Calculated properties

Task: estimate the r2SCAN with HSE06 band edges result for Cl on O's site in monoclinic ZrO2 (P21/c) (site 4e at 0.43 0.17 0.66) (remark: further charges may be stable).
Answer: zero phonon line (hole capture at charge 0) 4.81 eV, relaxation energy (hole capture at charge 0) 0.73 eV, mean phonon energy (hole capture at charge 0) 67 meV, lower bound on the Huang Rhys factor (hole capture at charge 0) 10.9, classical barrier to nonradiative capture (hole capture at charge 0) 5.73 eV and emission peak if radiative (hole capture at charge 0) 4.08 eV

Q: What does DFT (r2SCAN) give for La₂ZrAg (P4/mmm)?
A: The permittivity at 633 nm (ε1) is -12 and the permittivity at 633 nm (ε2) is 19.